Simulation summary

Crystal; Space group; Case; Method; Remark; Result; measured
monoclinic La₂In₃Si₂; C2/m; -; r²SCAN; -; bulk modulus 63 GPa; -
C9H9NO3; P-1; -; r2SCAN+rVV10; -; "ΔE_hull 374 meV atom⁻¹; E_coh 4.85 eV atom⁻¹; mass per unit volume 1.47 g cm⁻³"; -
white tin (Sn); -; ε_biax = +1.6% in the (100) plane; HSE; without LO-TO splitting; ω_max(Γ) 130 cm-1; unstrained Sn (β-Sn, I41/amd): highest zone-centre phonon = 132.5 cm⁻¹ (Γ5 mode, neutron scattering)
cubic SnGe₅N₈; F4̄3m; using the SnSi₅N₈ cell parameters; HSE; -; average electron effective mass 0.38 m₀; -
rhombohedral InTe; R3̄m; O incorporated on the Te sublattice, at the chemical potential limit most favorable to the defect; r2SCAN+rVV10 with HSE06 band edges; -; midgap formation energy 1.21 eV; -
Sr2Pd2ZnGa; Ibam; -; r²SCAN; -; "Im ε_inter at ħω = 3 eV 7.9; Im ε_inter at ħω = 5 eV 2.9"; -
tetragonal Zr₂Pt₂GaBi; I4̄2d; Bi vacancy, at the chemical potential limit most favorable to the defect; r2SCAN with HSE06 band edges; further charges may be stable; midgap formation energy 3.32 eV; -
hexagonal CrSeS; P6̄m2; -; r2SCAN+rVV10; -; "elastic stiffness C11 137 GPa; elastic stiffness C12 37.3 GPa; elastic stiffness C13 13.6 GPa; elastic stiffness C33 36.4 GPa; elastic stiffness C44 8.4 GPa"; -
tetragonal Sc₂Ir₅SiB₂; P4/mbm; -; r²SCAN; -; "electric field gradient V_zz at B -0.38 ×10²¹ V/m²; boron electric field gradient (EFG) asymmetry parameter 0.20; modulus of the boron nuclear quadrupole coupling e²Qq/h 0.369 MHz; max. NQR freq. (B) 0.186 MHz"; -
HfAg2Zn3; P6/mmm; -; r²SCAN; -; "plasma frequency ω_p 4.66 eV; square root of the mean-square Fermi velocity 6.77 ×10⁵ m/s; figure of merit ρ_0λ 16.1 ×10⁻¹⁶ Ω m²; ω_p,min 3.99 eV; maximum Drude plasma frequency 5.78 eV; product of resistivity and electron mean free path along the most favourable axis 11.4 ×10⁻¹⁶ Ω m²"; -
monoclinic Ti₂Co₂SiGe; P2₁/m; 2:2 superlattice; optPBE-vdW; doubtful: it includes the strain energy of another functional's geometry; E_f -0.67 eV atom⁻¹; -
orthorhombic GdIrH₃; Cmcm; -; HSE; -; computed energy gap 0.00 eV; -